Simulation summary

| compound | symmetry | system | theory | average electron effective mass [m_e] |
|---|---|---|---|---|
| orthorhombic Au2Na2SSe3 | Amm2, #38 | - | optB88-vdW | 0.64 |
| In3VF6 | Pnnm | - | r²SCAN+U | 24.00 |
| cubic ErF6NaRb2 | Fm-3m, #225 | - | r2SCAN meta-GGA | 0.51 |
| cubic Al4N3P | Pm-3m, #221 | - | HISS | 0.28 |
| monoclinic La5O12Re2 | C2/m, #12 | - | r2SCAN meta-GGA | 5.50 |
| triclinic AlCl4 | P-1, #2 | - | r²SCAN+rVV10 | 30.00 |
| rhombohedral Cr8Mn3S16Zn | R3m, #160 | - | r2SCAN meta-GGA | 0.88 |
| monoclinic Ge3O8Zn2 | C2/m, #12 | - | DFT (PBEsol) | 0.26 |
| BaAg2SiS4 | I-42m | - | HSE06 with spin-orbit coupling where it matters, over all directions | 0.27 |
| monoclinic AsBa4BrClRh | P2/m, #10 | - | r2SCAN meta-GGA | 0.49 |
| TmInSnCl6 | P312 | - | r²SCAN+rVV10 | 1.50 |
| monoclinic Al4AsB2N4P | Cm, #8 | using the Ga4B2N4AsP cell parameters | r2SCAN meta-GGA | 0.33 |
| Cs3RbTl2F6 | C2/m | - | r2SCAN meta-GGA | 0.65 |
| CrVI4 | P-1 | - | r²SCAN+U+rVV10 | 10.00 |
| tetragonal Au2O2Sr | I41/amd, #141 | - | r2SCAN meta-GGA | 0.15 |
| tetragonal AgCuS4TiZn | I-4, #82 | - | r2SCAN meta-GGA | 1.36 |
| monoclinic Cl6NaSnTi | C2/c, #15 | - | r²SCAN+U+rVV10 | 13.00 |
| tetragonal FOSc | P41212, #92 | - | r2SCAN meta-GGA | 1.90 |
| monoclinic GaLaSe2 | Pm, #6 | - | r²SCAN+rVV10 | 0.54 |
| monoclinic Cu2Nb8O21 | C2/m, #12 | - | r2SCAN meta-GGA | 2.10 |
| triclinic C20H6F12O12S4 | P-1, #2 | - | r²SCAN+rVV10 | 15.00 |
| orthorhombic Cr2O8ScY | F222, #22 | - | r²SCAN+U | 3.90 |
| tetragonal AuGaMg2S4 | I-42m, #121 | - | HSE06 hybrid DFT | 0.22 |
| triclinic KO8 | P1, #1 | - | r2SCAN meta-GGA | 7.80 |
| rhombohedral InO6ScZn3 | R3m, #160 | - | DFT (PBEsol) | 0.26 |
| K2Li2SeTe | P4mm | - | HSE06 hybrid DFT | 0.28 |
| KAg2HfF8 | P-1 | - | r2SCAN meta-GGA | 30.00 |
| NaBa2CuH6 | Fm-3m | - | r2SCAN meta-GGA | 0.52 |
| orthorhombic Mg2MnO4 | Cmmm, #65 | - | r²SCAN+U | 1.90 |
| monoclinic Cd2O4Rb2Sr | C2/m, #12 | - | DFT-LDA | 0.39 |
| Na4ScPu3Se8 | R-3m | - | r²SCAN+rVV10 | 8.10 |
| rhombohedral CdO3Pd | R-3, #148 | - | r2SCAN meta-GGA | 1.70 |